Computed values

Fe1 Rh3 Sb8 [P2/m, no. 10], 121Sb Mössbauer spectrum by DFT-r2SCAN → average isomer shift relative to InSb -0.41 mm/s